Calculated properties

KNa<sub>2</sub>TlBr<sub>2</sub>Cl<sub>2</sub> (P2/m) by HSE06 -> unit-cell volume (Z = 1) 239.9 Å³
HfSnGe<sub>2</sub>O<sub>8</sub> (P2/m) by PBEsol -> volume of the conventional unit cell (Z = 1) 130.6 Å³, volume per atom 10.88 Å³
Na<sub>3</sub>H<sub>2</sub>At (I4/mmm) by PET-MAD-S 1.6+D3(BJ) (machine-learned potential) -> unit cell volume 244.1 Å³, number of atoms in the cell 12, volume per atom 20.34 Å³
Ba2ZnMoO6 (Fm-3m) by SevenNet-0 (machine-learned potential) -> unit-cell volume (Z = 4) 557.5 Å³
RbClF<sub>2</sub> (P4/mmm) by r2SCAN+rVV10 -> cell volume V 85.24 Å³, number of formula units Z 1
KNa<sub>2</sub>CoV<sub>2</sub>O<sub>8</sub> (P-3m1) by r2SCAN+rVV10 -> unit-cell volume (Z = 1) 170.9 Å³
Ti2PdN (Cmcm) by r2SCAN -> cell volume V 202.4 Å³, number of formula units Z 4
KRhSe<sub>2</sub> (R3m) by PBEsol -> unit-cell volume (hexagonal axes, Z = 3) 269.1 Å³
BaSrAsI (R3m) by r2SCAN -> unit cell volume (hexagonal axes, Z = 3) 469.6 Å³
YSi2 (Cmcm) by MACE-MPA-0 (machine-learned potential) -> conventional cell volume 237.6 Å³, number of atoms in the cell 12
Ga<sub>5</sub>P<sub>2</sub>AsSb<sub>2</sub> (R3m) by PET-MAD-S 1.6 (machine-learned potential) -> unit cell volume (hexagonal axes) 1445 Å³, number of formula units Z 6
Mn<sub>2</sub>Zn (Cmcm) by r2SCAN -> cell volume 171.5 Å³, number of formula units Z 4, volume per atom 14.29 Å³
TiWMoO<sub>8</sub> (P2<sub>1</sub>) by r2SCAN+rVV10 -> conventional cell volume (22 atoms) 253.9 Å³
FeGe2 (P42/mnm) by optPBE-vdW -> cell volume V (6 atoms) 102.6 Å³, volume per atom 17.10 Å³
CaCdP (C2/m) by PET-OMat-S (machine-learned potential) -> volume of the unit cell (Z = 4) 295.9 Å³, volume per atom 24.66 Å³
Sc4AlN5 (I4/m) by MACE-MPA-0 (machine-learned potential) -> volume of the unit cell 218.0 Å³, number of formula units Z 2, volume per atom 10.90 Å³
MnSbS<sub>2</sub>Cl (Pnma) by r2SCAN+rVV10 -> volume of the conventional unit cell 435.4 Å³, number of formula units Z 4
Si<sub>4</sub>O<sub>7</sub>S (P1) by r2SCAN+rVV10 -> volume of the conventional unit cell (12 atoms) 180.5 Å³
PbHgF<sub>4</sub> (I4/mcm) by r2SCAN -> conventional cell volume 380.6 Å³, number of formula units Z 4
Sc4AlP5 (I4/m) by r2SCAN -> unit cell volume 367.4 Å³, number of atoms in the cell 20
TlTa6S4 (Pmc21) by r2SCAN -> cell volume V (22 atoms) 466.4 Å³
NaK<sub>4</sub>NBr<sub>2</sub> (R-3m) by MACE-MPA-0 (machine-learned potential) (remark: doubtful: it relaxed to a cell whose proportions differ from the given one's by over 8%) -> unit cell volume (hexagonal axes) 770.7 Å³, number of formula units Z 3
HfGa<sub>2</sub> (Cmcm) by PBEsol -> volume of the unit cell 208.9 Å³, number of atoms in the cell 12
BaAs2Bi (C2/m) by LDA -> unit-cell volume (16 atoms) 468.6 Å³